formula  space group  theory  result
L12 Mn3Ir  -  r2SCAN meta-GGA  magnetisation 0.78 T; spin polarisation at Fermi level -37 %
xenotime ytterbium(III) phosphate  -  r2SCAN meta-GGA  magnetisation 0.17 T
MnCuGa2  P4/mmm, no. 123  r2SCAN meta-GGA  magnetisation 0.66 T; spin polarisation at Fermi level -15 %
Ni7Pt5  P1, no. 1  r2SCAN meta-GGA  magnetisation 0.58 T; spin polarisation at Fermi level -58 %
La3SnO  Imm2, no. 44  r2SCAN+rVV10  magnetisation 0.014 T; spin polarisation at Fermi level -2 %
Al2PuAmO6  I-42m, no. 121  r2SCAN+U  magnetisation 1.21 T; spin polarisation at Fermi level 100 %
MgV2Se4  C2/m, no. 12  r2SCAN meta-GGA  magnetisation 0.32 T
K2SrZn3F12  R-3m, no. 166  r2SCAN meta-GGA  magnetisation 0.089 T; spin polarisation at Fermi level -100 %
KScVCl6  P-31c, no. 163  r2SCAN+U+rVV10  magnetisation 0.14 T
TiNbFe4  F-43m, no. 216  r2SCAN meta-GGA  magnetisation 1.05 T; spin polarisation at Fermi level 3 %
CsPuHCl6  P1, no. 1  r2SCAN+U  magnetisation 0.15 T
C28H26CuN4O6  P-1  r2SCAN+rVV10  magnetisation 0.019 T
Cs2KVBr6  Fm-3m  r2SCAN+U+rVV10  magnetisation 0.066 T
CaCd2NpO6  R3, no. 146  r2SCAN+U  magnetisation 0.082 T
K2MgPuS4  P2/m, no. 10  r2SCAN meta-GGA  magnetisation 0.24 T
Sr3Cu3(PO4)4  P21/c  r2SCAN+U  magnetisation 0.034 T